RbCrCl3 (I4/mcm) (share: 10) was studied in HSE06 with 10% exact exchange, where its energy gap Eg from HSE06 with a mixing parameter of 10% equals 0.09 eV.